DFT results

SnZrBa4O8 (space group Cmmm, orthorhombic) by HSE06 hybrid DFT (remark: doubtful: it includes the strain energy of another functional's geometry) → enthalpy of mixing ΔH_mix from the I4/mmm end members Ba2ZrO4 and Ba2SnO4 -6.844 meV per atom